First-principles data

| compound | symmetry | method | remark | result |
|---|---|---|---|---|
| trigonal Mg2SCl2 | P-3m1, no. 164 | r2SCAN | - | volume 21.1 Å³ per atom |
| cubic GaZnScCa | F-43m, no. 216 | SCAN+rVV10 | - | density of states within about 0.2 eV of the Fermi level 0.479 states/eV per atom; mean Fermi velocity 4.898 10⁵ m/s |
| tetragonal Ta4PuO12 | I4/mmm, no. 139 | r2SCAN | - | distance to the next valence band of its spin 0.00 eV |
| monoclinic Al3Cu7 | C2/m, no. 12 | r2SCAN | - | unscreened plasma energy of free electrons 8.22 eV; least unscreened plasma energy over polarisations 7.74 eV; lowest plasmon 17.23 eV; plasmonic quality −ε1/ε2 at 633 nm 0.43; sunlight absorbed by an opaque piece 25 %; daylight through a 10 nm film 31 % |
| monoclinic AuPtS2 | P2/m, no. 10 | MACE-MPA-0 (machine-learned potential) | - | lowest optical phonon at the zone centre (negative if imaginary) 39.85 cm⁻¹ |
| orthorhombic RhMgLa | Pnma, no. 62 | r2SCAN | - | reflectance (450 nm) 54 %; reflectance (550 nm) 54 %; reflectance (633 nm) 52 %; reflectance (650 nm) 52 % |
| Ca2Zn3 | Cmcm | r2SCAN | - | width of hyperbolic range 0.00 eV; mean interband ε2 from 800 to 2500 nm 31 |
| orthorhombic CSi3 | Pmmn, no. 59 | r2SCAN+rVV10 | doubtful: it includes the strain energy of another functional's geometry | formation energy 0.12 eV per atom |